Computed values

Compound; Symmetry; Functional; Shear modulus (Hill average) [GPa]; Young's modulus (Hill average) [GPa]; Elastic constant C11 [GPa]; Elastic constant C12 [GPa]; Elastic constant C13 [GPa]; Elastic constant C33 [GPa]
trigonal Al3PAs2; P3m1; GFN1-xTB (tight binding); 31.05; 80.88; 117.8; 47.85; 39.34; 126.0